DFT results

HSE06+D3 gives Ga<sub>2</sub>Te<sub>5</sub> [I4/m, tetragonal] a magnetic moment of 0.00 μB/formula unit.

vdW-DF3-opt2 predicts that B2 CsBr has a net magnetic moment per f.u. of 0.00 μB.

vdW-DF-cx predicts that Ba<sub>3</sub>Gd<sub>2</sub>P<sub>4</sub>S<sub>16</sub> [Pbcn, orthorhombic] (remark: in its own antiferromagnetic order) has a total spin moment of 0.00 μB per formula unit.

optB86b-vdW predicts that demicheleite-(Br) (BiSBr) [Pnma, orthorhombic] has a total magnetic moment of 0.00 μB per formula unit.